Calculations on Mo3N2 in C2/m with rev-vdW-DF2 yield a volume of the unit cell of 223.4 Å³, a number of atoms in the cell of 20 and a volume per atom of 11.17 Å³.
With PBEsol, we obtain for zinc-blende AlAs in F-43m a volume of the unit cell (8 atoms) of 182.7 Å³ and a volume per atom of 22.84 Å³.
Calculations on KAlS2 in Ama2 with SevenNet-0 (machine-learned potential) yield a volume of the unit cell of 500.7 Å³ and a number of atoms in the cell of 16.
Calculations on RuZr2N3 in P-3m1 with LAK yield a volume of the unit cell of 69.34 Å³ and a number of formula units Z of 1.
Calculations on AlNb2Mo in Immm with r2SCAN yield a volume of the unit cell (8 atoms) of 134.8 Å³ and a volume per atom of 16.85 Å³.
With PET-OMat-S (machine-learned potential), we obtain for Nb2V3Al in R-3m a volume of the unit cell (hexagonal axes) of 277.2 Å³, a number of atoms in the cell of 18 and a volume per atom of 15.40 Å³.
Calculations on CaMgAu in Pnma with r2SCAN yield a volume of the unit cell of 282.1 Å³ and a number of formula units Z of 4.
Calculations on Ta2V2WMn in P4mm with PET-OMat-S (machine-learned potential) yield a volume of the unit cell (Z = 1) of 90.08 Å³.
With r2SCAN, we obtain for Ca4AuCu in I422 a volume of the unit cell (Z = 2) of 348.4 Å³.
Calculations on In3Ag2Co2Sb3 in P3m1 with r2SCAN yield a volume of the unit cell (Z = 1) of 212.8 Å³.
With PBEsol, we obtain for Ni8ZnHg5Ge2 in Amm2 a volume of the unit cell of 446.3 Å³ and a number of formula units Z of 2.
Calculations on chalcopyrite LiInTe2 with PBE yield a volume of the unit cell of 543.0 Å³ and a number of atoms in the cell of 16.
With vdW-DF-cx, we obtain for ZrAl in P4/mmm a volume of the unit cell of 37.70 Å³ and a number of atoms in the cell of 2.
Calculations on YCuSn2 in Cmcm with r2SCAN yield a volume of the unit cell (16 atoms) of 364.5 Å³.
Calculations on Sm6Ge2RuS14 in P3 with r2SCAN yield a volume of the unit cell (46 atoms) of 1009 Å³ and a volume per atom of 21.93 Å³.
Calculations on CdGaSbSe in R3m with LDA yield a volume of the unit cell (hexagonal axes) of 328.5 Å³ and a number of atoms in the cell of 12.
With r2SCAN, we obtain for Sr2CuGa3Al4 in P-4m2 a volume of the unit cell (Z = 1) of 205.0 Å³.
Calculations on TlTaS3 in Pnma with r2SCAN yield a volume of the unit cell (20 atoms) of 475.2 Å³.
Calculations on K3NbO8 in I-42m with PBEsol yield a volume of the unit cell (24 atoms) of 356.4 Å³.
With HSE06, we obtain for La2SeS2 in Pnma a volume of the unit cell of 525.6 Å³, a number of atoms in the cell of 20 and a volume per atom of 26.28 Å³.
With PET-OMat-S (machine-learned potential), we obtain for CoPd in Pnma a volume of the unit cell of 106.4 Å³ and a number of atoms in the cell of 8.
Calculations on SrAl2ZrO6 in P4/mmm with revTPSS yield a volume of the unit cell (10 atoms) of 101.0 Å³ and a volume per atom of 10.10 Å³.
With LDA, we obtain for MgCd2S3 in P-3m1 a volume of the unit cell of 111.2 Å³, a number of formula units Z of 1 and a volume per atom of 18.53 Å³.
Calculations on V2NbRu in P4/mmm with optPBE-vdW yield a volume of the unit cell (Z = 1) of 58.34 Å³ and a volume per atom of 14.58 Å³.